Computed values

We ran r²SCAN on trigonal SrLa4Ti4O15 (P-3c1) and found that its bulk modulus K is 170 GPa.
When tetragonal CeFe4Al8 (I4/mmm) is calculated with r²SCAN, the Ce 5d projected DOS at the Fermi level (states/eV per Ce atom) is 0.28, the Ce 4f projected DOS at the Fermi level (states/eV per Ce atom) is 1.30, the Fe 3d projected DOS at the Fermi level (states/eV per Fe atom) is 0.70 and the Al 3p projected DOS at the Fermi level (states/eV per Al atom) is 0.23.
When monoclinic RbCuFe2Cl8 (C2/m) is calculated with r2SCAN+U+rVV10, the maximum local spin magnetic moment μ_spin within a sphere is 3.84 Bohr magnetons.
We ran HSE06 on tetragonal Mn2Zr2CGe2(100) surface (I4/mmm) (9.5 Å thick) and found that its DOS within ~0.2 eV of EF is 0.383 states/eV per atom, its spin polarization near the Fermi level is -11.85 % and its largest single-site spin moment (m_max) is 3.957 Bohr magnetons.